First-principles data

compound, space group, theory, refractive index at 589 nm (E ⊥ c), index of refraction for c-polarized light (589 nm)
La2GeBrCl, "P3m1, #156", r2SCAN+rVV10 shifted to the HSE06 gap, 2.51, 3.58